DFT results

With r²SCAN, we obtain for Cu3Al a volume change vs. the unreacted elements of -4.10 %, an enthalpy of formation of -78.0 kJ/mol, a decomposition energy (compound minus competing phases) of -6.0 kJ/mol, a Young's modulus (Y) of 142 GPa, a B0 of 152 GPa and a shear modulus of elasticity of 53 GPa.

Calculations on Ni3In7 with Pb on 4 of 14 In sites with r²SCAN (remark: it fails the test of stability) yield a volume change vs. the unreacted elements of -9.18 %, an enthalpy of formation of -0.0732 eV/atom and a decomposition energy (compound minus competing phases) of 0.097 eV/atom.

With r²SCAN, we obtain for NiIn alloyed with Zn at 2 of 12 Ni positions and Sb at 1 of 12 In positions a volume change vs. the unreacted elements of -7.49 %, an enthalpy of formation of -0.210 eV/atom and a decomposition energy (compound minus competing phases) of 0.020 eV/atom.

Calculations on AgIn2 alloyed with Pd at 1 of 8 Ag positions and Al at 5 of 16 In positions with r²SCAN (remark: it fails the test of stability) yield a volume change vs. the unreacted elements of -1.69 %, an enthalpy of formation of -0.0385 eV/atom and a decomposition energy (compound minus competing phases) of 0.081 eV/atom.

With r²SCAN, we obtain for PtAl2 with Co on 2 of 7 Pt sites (remark: it fails the test of stability) a volume change vs. the unreacted elements of 7.88 %, an enthalpy of formation of -0.745 eV/atom and a decomposition energy (compound minus competing phases) of 0.073 eV/atom.

With r²SCAN, we obtain for Cu3Sn with 5 of 10 Sn atoms replaced by In a volume change vs. the unreacted elements of -9.07 %, an enthalpy of formation of -0.00688 eV/atom and a decomposition energy (compound minus competing phases) of 0.022 eV/atom.

With r²SCAN, we obtain for NiSb2 with 4 of 8 Ni atoms replaced by Pd a volume change vs. the unreacted elements of -11.0 %, an enthalpy of formation of -0.272 eV/atom and a decomposition energy (compound minus competing phases) of 0.00033 eV/atom.

With r²SCAN, we obtain for solid Cu3Sb a volume change vs. the unreacted elements of -11.3 %, an enthalpy of formation of 38.76 kJ/mol and a decomposition energy (compound minus competing phases) of 38.8 kJ/mol.

With r²SCAN, we obtain for CuSn with Al on 2 of 10 Sn sites (remark: it fails the test of stability) a volume change vs. the unreacted elements of -2.86 %, an enthalpy of formation of -0.0444 eV/atom and a decomposition energy (compound minus competing phases) of 0.0588 eV/atom.

With r²SCAN, we obtain for Ag3In with Zn on 2 of 5 In sites a volume change vs. the unreacted elements of -4.02 %, an enthalpy of formation of -0.0262 eV/atom and a decomposition energy (compound minus competing phases) of 0.0074 eV/atom.

Calculations on solid FeAl6 with r²SCAN yield a volume change vs. the unreacted elements of -4.32 %, an enthalpy of formation of -87.08 kJ/mol, a decomposition energy (compound minus competing phases) of -8.75 kJ/mol, a Young's modulus (Y) of 168.600 GPa, a B0 of 118.3 GPa and a shear modulus of elasticity of 66.8 GPa.

Calculations on Au8Al3 with 3 of 32 Au atoms replaced by Zn with r²SCAN (remark: it fails the test of stability) yield a volume change vs. the unreacted elements of -1.29 %, an enthalpy of formation of -0.273 eV/atom and a decomposition energy (compound minus competing phases) of 0.022 eV/atom.

With r²SCAN, we obtain for Ag9In4 with Pb on 3 of 16 In sites a volume change vs. the unreacted elements of -5.19 %, an enthalpy of formation of -0.0264 eV/atom and a decomposition energy (compound minus competing phases) of 0.019 eV/atom.

Calculations on Ni3In7 with 6 of 14 In atoms replaced by Sn with r²SCAN yield a volume change vs. the unreacted elements of -10.4 %, an enthalpy of formation of -0.152 eV/atom and a decomposition energy (compound minus competing phases) of 0.025 eV/atom.

Calculations on Cu9Al4 with 7 of 16 Al atoms replaced by Ga with r²SCAN yield a volume change vs. the unreacted elements of -6.54 %, an enthalpy of formation of -0.180 eV/atom and a decomposition energy (compound minus competing phases) of -0.000015 eV/atom.

With r²SCAN, we obtain for AuSn4 alloyed with Co at 1 of 4 Au positions and Pb at 6 of 16 Sn positions a volume change vs. the unreacted elements of -0.593 %, an enthalpy of formation of -0.0408 eV/atom and a decomposition energy (compound minus competing phases) of 0.037 eV/atom.

With r²SCAN, we obtain for solid Pd2Ga a volume change vs. the unreacted elements of -10.7 %, an enthalpy of formation of -189.3 kJ/mol and a decomposition energy (compound minus competing phases) of -10.2 kJ/mol.

With r²SCAN, we obtain for Ni3In with 2 of 6 In atoms replaced by Pb a volume change vs. the unreacted elements of -13.30 %, an enthalpy of formation of 0.0183 eV/atom and a decomposition energy (compound minus competing phases) of 0.0926 eV/atom.

Calculations on Cu7In3 alloyed with Pd at 6 of 28 Cu positions and Zn at 2 of 12 In positions with r²SCAN (remark: it fails the test of stability) yield a volume change vs. the unreacted elements of -8.09 %, an enthalpy of formation of -0.164 eV/atom and a decomposition energy (compound minus competing phases) of 0.061 eV/atom.

Calculations on PdIn alloyed with Cu at 1 of 10 Pd positions and Sb at 4 of 10 In positions with r²SCAN (remark: it fails the test of stability) yield a volume change vs. the unreacted elements of -10.89 %, an enthalpy of formation of -0.3802 eV/atom and a decomposition energy (compound minus competing phases) of 0.1065 eV/atom.

Calculations on Ni5Al3 with 2 of 15 Ni atoms replaced by Au with r²SCAN yield a volume change vs. the unreacted elements of -8.64 %, an enthalpy of formation of -0.5132 eV/atom and a decomposition energy (compound minus competing phases) of 0.0286 eV/atom.

With r²SCAN, we obtain for solid CuBi a volume change vs. the unreacted elements of -6.84 %, an enthalpy of formation of 16.32 kJ/mol, a decomposition energy (compound minus competing phases) of 16.4 kJ/mol, a Young's modulus (Y) of 28.6 GPa, a B0 of 36 GPa and a shear modulus of elasticity of 10 GPa.

With r²SCAN, we obtain for Cu11Sb3 with Au on 11 of 22 Cu sites and Pb on 3 of 6 Sb sites (remark: it fails the test of stability) a volume change vs. the unreacted elements of -1.74 %, an enthalpy of formation of 0.0374 eV/atom and a decomposition energy (compound minus competing phases) of 0.094 eV/atom.

With r²SCAN, we obtain for CuAl with Ag on 2 of 10 Cu sites a volume change vs. the unreacted elements of 1.50 %, an enthalpy of formation of -0.187 eV/atom and a decomposition energy (compound minus competing phases) of 0.0090 eV/atom.

With r²SCAN, we obtain for solid Ni3Sn a volume change vs. the unreacted elements of -15.25 %, an enthalpy of formation of -61.20 kJ/mol, a decomposition energy (compound minus competing phases) of 2.92 kJ/mol, a Young's modulus (Y) of 198.400 GPa, a B0 of 186.6 GPa and a shear modulus of elasticity of 75.0 GPa.

Calculations on Ni2In with Cu on 5 of 16 Ni sites and Pb on 2 of 8 In sites with r²SCAN (remark: it fails the test of stability) yield a volume change vs. the unreacted elements of -13.8 %, an enthalpy of formation of 0.0265 eV/atom and a decomposition energy (compound minus competing phases) of 0.13 eV/atom.

Calculations on Ag9In4 with Cu on 4 of 36 Ag sites and Zn on 3 of 16 In sites with r²SCAN yield a volume change vs. the unreacted elements of -5.64 %, an enthalpy of formation of -0.0452 eV/atom and a decomposition energy (compound minus competing phases) of 0.012 eV/atom.

With r²SCAN, we obtain for Au5Sn alloyed with Cu at 8 of 20 Au positions and Bi at 1 of 4 Sn positions (remark: it fails the test of stability) a volume change vs. the unreacted elements of -3.65 %, an enthalpy of formation of 0.00475 eV/atom and a decomposition energy (compound minus competing phases) of 0.090 eV/atom.

Calculations on AgAl with 3 of 10 Al atoms replaced by Sb with r²SCAN (remark: it fails the test of stability) yield a volume change vs. the unreacted elements of -2.07 %, an enthalpy of formation of 0.0858 eV/atom and a decomposition energy (compound minus competing phases) of 0.18 eV/atom.

Calculations on solid Pd3Sn with r²SCAN yield a volume change vs. the unreacted elements of -11.4 %, an enthalpy of formation of -208.8 kJ/mol, a decomposition energy (compound minus competing phases) of -40 kJ/mol, a Young's modulus (Y) of 161 GPa, a B0 of 167 GPa and a shear modulus of elasticity of 60 GPa.

Calculations on Fe3Sn2 with 6 of 12 Fe atoms replaced by Zn with r²SCAN (remark: it fails the test of stability) yield a volume change vs. the unreacted elements of -5.56 %, an enthalpy of formation of 0.114 eV/atom and a decomposition energy (compound minus competing phases) of 0.11 eV/atom.

With r²SCAN, we obtain for Cu6Sn5 with 2 of 12 Cu atoms replaced by Zn a volume change vs. the unreacted elements of -4.74 %, an enthalpy of formation of -0.0251 eV/atom and a decomposition energy (compound minus competing phases) of 0.034 eV/atom.